{"formula": "RhSi₃Tb", "sg": "#107", "xc": "PBEsol, quasi-harmonic to first order, at constant pressure, with the electrons' part, if any", "heat capacity at constant pressure at 300 K by PBEsol [J/(mol K)]": 114.0}
{"formula": "NiMnN", "sg": "P4/mmm", "xc": "PBEsol, quasi-harmonic to first order, at constant pressure", "heat capacity at constant pressure at 300 K by PBEsol [J/(mol K)]": 61.2}
{"formula": "Ca₄Ge₆Pd₇", "sg": "#229", "xc": "PBEsol, quasi-harmonic to first order, at constant pressure, with the electrons' part, if any", "heat capacity at constant pressure at 300 K by PBEsol [J/(mol K)]": 422}
{"formula": "Na₃O₁₂W₄", "sg": "#204", "xc": "PBEsol, quasi-harmonic to first order, at constant pressure, with the electrons' part, if any", "heat capacity at constant pressure at 300 K by PBEsol [J/(mol K)]": 376}
{"formula": "B₂Mo₂Os", "sg": "#58", "xc": "PBEsol, quasi-harmonic to first order, at constant pressure, with the electrons' part, if any", "heat capacity at constant pressure at 300 K by PBEsol [J/(mol K)]": 101.5}
{"formula": "As₄ScZr₃", "sg": "#123", "xc": "PBEsol, quasi-harmonic to first order, at constant pressure", "heat capacity at constant pressure at 300 K by PBEsol [J/(mol K)]": 192.8}
{"formula": "BeCN₂", "sg": "#119", "xc": "PBEsol, quasi-harmonic to first order, at constant pressure", "heat capacity at constant pressure at 300 K by PBEsol [J/(mol K)]": 54.8}
{"formula": "Th2IrGe2", "sg": "C2/m", "xc": "PBEsol, quasi-harmonic to first order, at constant pressure", "heat capacity at constant pressure at 300 K by PBEsol [J/(mol K)]": 124.5}
{"formula": "CGe₃Zr₅", "sg": "#193", "xc": "PBEsol, quasi-harmonic to first order, at constant pressure, with the electrons' part, if any", "heat capacity at constant pressure at 300 K by PBEsol [J/(mol K)]": 208.8}
{"formula": "InPd₂Tb₂", "sg": "#127", "xc": "PBEsol, quasi-harmonic to first order, at constant pressure, with the electrons' part, if any", "heat capacity at constant pressure at 300 K by PBEsol [J/(mol K)]": 127.0}
{"formula": "B₄FeLu", "sg": "#65", "xc": "PBEsol, quasi-harmonic to first order, at constant pressure, with the electrons' part, if any", "heat capacity at constant pressure at 300 K by PBEsol [J/(mol K)]": 97.8}
{"formula": "TlYb₂", "sg": "#62", "xc": "PBEsol, quasi-harmonic to first order, at constant pressure, with the electrons' part, if any", "heat capacity at constant pressure at 300 K by PBEsol [J/(mol K)]": 79.8}